{"formula": "InAlCl6", "sg": "C2", "case": "sheet, 2 layers", "xc": "r2SCAN+rVV10", "cleavage energy [J/m²]": 0.19}